DFT results

B2 Mn1 O4 [I-4, no. 82], double counting: following, kelvin: 600 by PBEsol+DMFT at 600 K, paramagnetic → largest screened local moment along one axis from paramagnetic DMFT 4.9 μB, max. local √⟨m_z²⟩ (DMFT) 4.88 μB